Calculated properties

Task: estimate the PET-OMat-S (machine-learned potential) result for Sr3Ga2SnGe in Imm2.
Answer: unit cell volume 418.1 Å³, number of atoms in the cell 14 and volume per atom 29.86 Å³